Simulation summary

CoMnCr2O6 [R3, #146]
functional: r2SCAN+U
in-plane (ab) hole effective mass: 4.4 m0
effective hole mass along the crystallographic c axis: 11 m0

BaCa2Al [P4/mmm, #123], same cell size and shape as BaCa2Mg
functional: HSE06 hybrid DFT
calculated bandgap: 0.0 eV

CaCu2 [C2/m, #12]
functional: r2SCAN meta-GGA
spectral extent of optical hyperbolicity: 0.00 eV
average interband ε₂ between 800 and 2500 nm: 30

W5Si3(100) [I4/mcm]/HfO2(001) [Pbca] Schottky contact
functional: r2SCAN+rVV10 with HSE06 band edges
remark: this method failed a lab check: a barrier's change between two metals on one substrate
n-type SBH: 1.21 eV
p-type SBH: 4.80 eV

K6FeSi8 [P-1, #2], non-spin-polarized
functional: r2SCAN meta-GGA
density: 1.90 g/cc
E_coh: 3.13 eV per atom

BeZn2O3 [Imm2]
functional: r2SCAN meta-GGA
calculated Eg (direct): 2.321 eV

(010) SrZn2 surface [Imma, #74], terminated by Sr over Zn and, on the other side, terminated by Zn over Zn
functional: r2SCAN meta-GGA
mean surface excess energy per unit area: 0.83 J/m²
mean surface stress (fxx + fyy)/2 (tension positive): 0.4 N/m

Y2ScMg8 [C2/m]
functional: r2SCAN meta-GGA
density of states at the Fermi level: 0.55 per eV per atom

PbAg2S2 [P-3m1]
functional: DFT (PBEsol)
min. optical phonon freq. at Γ (imag. as negative): 49.75 1/cm

C9H10N2S2 [P-1, #2]
functional: r2SCAN+rVV10 shifted to the HSE06 gap
calculated E_onset − Eg: 0.01 eV
direct optical absorption onset E_onset at 10 μm⁻¹: 3.15 eV
α_dir(589 nm): 0.00 per μm
ideal solar cell efficiency η (thickness L = 0.5 μm, direct absorption): 3.7 %

W3Se4S2 [P-6m2], N on Se's site, site 2g at 0 0 0.4, in the growth that favours it most
functional: r2SCAN+rVV10 with HSE06 band edges
remark: further charges may be stable; The perfect crystal gains by a distortion that a defect or a carrier set off in another calculation, so it is probably unstable at 0 K, and these numbers are for the undistorted form
defect formation energy at mid-gap: 1.32 eV

Sr6S5Te [C2/m, #12]
functional: DFT (PBEsol)
εs: 12

MgTaAu2 [P4/mmm, #123]
functional: HSE06 hybrid DFT
remark: doubtful: it includes the strain energy of another functional's geometry
heat of formation: -0.3 eV per atom

Ba3LaY2Cu6O14 [Fmm2, #42]
functional: r2SCAN meta-GGA
heat of formation: -2.2 eV per atom

TaRhIrCu [F-43m, #216]
functional: r2SCAN meta-GGA
CIE 1976 lightness: 76
a*: 5
yellowness (b*): -4
CIELAB chroma C*: 7

ordered Cs0.4Rb0.6Br [C2/m, #12], strontium-on-rubidium substitution (Sr_Rb), Wyckoff position 2a at (0, 0, 0), chemical potentials most favourable to the defect
functional: r2SCAN+rVV10 with HSE06 band edges
formation energy in the +1 charge state with the Fermi level at the valence band maximum: -4.61 eV
formation energy in the 0 charge state with the Fermi level at the valence band maximum: 0.38 eV